First-principles data

Formula; Symmetry; Functional; Enthalpy of formation [eV atom⁻¹]
cubic Laves phase TbMn₂; -; DFT (r2SCAN); -0.09
intermetallic Pd₅Bi₂; Cccm, No. 66; DFT (r2SCAN); -0.23